DFT results

Crystal, Space group, System, Method, Plasma energy in r2SCAN [eV]
Pt3B2, R-3c, spin-orbit: if heavy, "the bands' velocities (r2SCAN, with PBEsol's spin-orbit correction)", 4.75